Task: estimate the r2SCAN meta-GGA result for Ba3Ag4Zn4 (space group #71).
Answer: permittivity at 633 nm (ε1) -12 and permittivity at 633 nm (ε2) 11

Task: estimate the r2SCAN meta-GGA result for BaAgPuO5 (space group #15).
Answer: formation energy -2.24 eV/atom

Q: What does r2SCAN meta-GGA give for NiPtGe2 (space group #26)?
A: The mean Bader charge (Ni) is -0.10 e, the mean Bader charge (Pt) is -0.68 e and the mean Bader charge (Ge) is 0.39 e.

Task: estimate the r2SCAN meta-GGA result for Tl3Ag(SeO4)2 (space group #164).
Answer: electron mass (in the ab plane) 1.0 m_e and electron mass (along c) 0.36 m_e

Q: What does r2SCAN+rVV10 with HSE06 band edges give for a film of cubic ZrRu (110) on orthorhombic YF3 (111) (remark: this method failed a lab check: a barrier's change between two metals on one substrate)?
A: The electron barrier is 3.58 eV and the hole barrier is 6.73 eV.

Q: What does r2SCAN with HSE06 band edges give for a Fe_Zn center in stannite CuZn2GaSe4 (space group #121) (remark: further charges may be stable)?
A: The zero phonon line (electron capture at charge +1) is 1.29 eV, the relaxation energy (electron capture at charge +1) is 0.12 eV, the emission peak if radiative (electron capture at charge +1) is 1.17 eV and the emission width at 300 K (electron capture at charge +1) is 0.18 eV.

Task: estimate the DD-RSH-CAM result for Sn on Bi's site in CaBi6V4O20 (space group P-1) (site 2i at 0.2 0.71 0.67).
Answer: transition level above valence band (+1/-1) 2.84 eV and transition level below conduction band (+1/-1) 2.11 eV

Q: What does r2SCAN+rVV10 give for AgBi3Se5 (space group #12)?
A: The nearest neighbours (Ag–Se) is 2.65 Å and the nearest neighbours (Bi–Se) is 2.73 Å.

Q: What does HSE06 hybrid DFT give for a random mixed crystal of CuB0.625In0.375Se2 (space group #122)?
A: The calculated band gap with spin-orbit coupling is 1.76 eV.

Task: estimate the r2SCAN meta-GGA result for Hf3Al2 (space group #136).
Answer: width of hyperbolic range 0.00 eV and mean interband ε2 from 800 to 2500 nm 36

Q: What does r2SCAN+U give for FeInAlF6 (space group #5)?
A: The electron density of states mass is 1.0 m_e, the effective density of conduction states at 300 K is 2.5e+19 per cm³, the distance to the next conduction band of its spin is 0.27 eV, the distance to the conduction bottom of the other spin is 0.16 eV, the hole density of states mass is 27 m_e and the effective density of valence states at 300 K is 3.4e+21 per cm³.

Task: estimate the r2SCAN with HSE06 band edges result for a Li_Hg center in HgZn2S3 (space group #43) (in the growth that favours it most) (remark: further charges may be stable).
Answer: formation energy with Fermi level at valence band top (charge +1) 0.82 eV and formation energy with Fermi level at valence band top (charge -1) 1.10 eV